{"formula": "YAl5", "sg": "P6322, hexagonal", "xc": "r²SCAN", "field gradient Vzz (Y) [×10²¹ V/m²]": 0.94, "field gradient's asymmetry (Y)": 0.00}
{"formula": "Ag2TiI6O18", "sg": "R-3, rhombohedral", "xc": "r²SCAN", "field gradient Vzz (I) [×10²¹ V/m²]": -57.7, "field gradient's asymmetry (I)": 0.38, "quadrupole coupling size (I) [MHz]": 960, "highest NQR line (I) [MHz]": 280}
{"formula": "ScFe2Si2", "sg": "I4/mmm, tetragonal", "xc": "r²SCAN", "field gradient Vzz (Si) [×10²¹ V/m²]": 0.33, "field gradient's asymmetry (Si)": 0.00}
{"formula": "ErPdPb", "sg": "P-62m, hexagonal", "xc": "r²SCAN", "field gradient Vzz (Pb) [×10²¹ V/m²]": -21.4, "field gradient's asymmetry (Pb)": 0.43}
{"formula": "AgAu7Al2", "sg": "I4/mmm, tetragonal", "xc": "r²SCAN", "field gradient Vzz (Ag) [×10²¹ V/m²]": 0.80, "field gradient's asymmetry (Ag)": 0.00, "field gradient Vzz (Al) [×10²¹ V/m²]": 0.45, "field gradient's asymmetry (Al)": 0.00, "quadrupole coupling size (Al) [MHz]": 1.61, "highest NQR line (Al) [MHz]": 0.482}
{"formula": "Na3Fe(AsO4)(BO3)", "sg": "P21/m, monoclinic", "xc": "r²SCAN+U", "field gradient Vzz (As) [×10²¹ V/m²]": 1.14, "field gradient's asymmetry (As)": 0.41, "quadrupole coupling size (As) [MHz]": 8.58, "highest NQR line (As) [MHz]": 4.41}
{"formula": "BaAg2SeS", "sg": "I4cm", "xc": "r²SCAN+rVV10", "field gradient Vzz (Ag) [×10²¹ V/m²]": 15.2, "field gradient's asymmetry (Ag)": 0.29, "field gradient Vzz (Ba) [×10²¹ V/m²]": -1.00, "field gradient's asymmetry (Ba)": 0.00, "quadrupole coupling size (Ba) [MHz]": 5.71, "highest NQR line (Ba) [MHz]": 2.86}
{"formula": "TlBa5I4", "sg": "I4/m", "xc": "r²SCAN+rVV10", "field gradient Vzz (Tl) [×10²¹ V/m²]": 9.81, "field gradient's asymmetry (Tl)": 0.00, "field gradient Vzz (I) [×10²¹ V/m²]": -2.69, "field gradient's asymmetry (I)": 0.92, "quadrupole coupling size (I) [MHz]": 44.7, "highest NQR line (I) [MHz]": 12.0}
{"formula": "Co2SnGe", "sg": "P21/c, monoclinic", "xc": "r²SCAN", "field gradient Vzz (Sn) [×10²¹ V/m²]": -9.20, "field gradient's asymmetry (Sn)": 0.69, "field gradient Vzz (Ge) [×10²¹ V/m²]": -7.37, "field gradient's asymmetry (Ge)": 0.77, "quadrupole coupling size (Ge) [MHz]": 34.9, "highest NQR line (Ge) [MHz]": 5.54}
{"formula": "Pd2NiGa", "sg": "Fmmm, orthorhombic", "xc": "r²SCAN", "field gradient Vzz (Ni) [×10²¹ V/m²]": 3.21, "field gradient's asymmetry (Ni)": 0.93, "quadrupole coupling size (Ni) [MHz]": 12.6, "highest NQR line (Ni) [MHz]": 7.15, "field gradient Vzz (Ga) [×10²¹ V/m²]": 1.48, "field gradient's asymmetry (Ga)": 0.33}
{"formula": "Sc4GaSnN", "sg": "Cmcm, orthorhombic", "xc": "r²SCAN", "field gradient Vzz (Ga) [×10²¹ V/m²]": -1.79, "field gradient's asymmetry (Ga)": 0.00, "quadrupole coupling size (Ga) [MHz]": 7.40, "highest NQR line (Ga) [MHz]": 3.70, "field gradient Vzz (Sn) [×10²¹ V/m²]": -4.56, "field gradient's asymmetry (Sn)": 0.17}
{"formula": "Sr2Au4SnSb3", "sg": "P-4m2, tetragonal", "xc": "r²SCAN+rVV10", "field gradient Vzz (Sr) [×10²¹ V/m²]": 1.08, "field gradient's asymmetry (Sr)": 0.59, "quadrupole coupling size (Sr) [MHz]": 7.97, "highest NQR line (Sr) [MHz]": 1.29, "field gradient Vzz (Sn) [×10²¹ V/m²]": -19.1, "field gradient's asymmetry (Sn)": 0.00}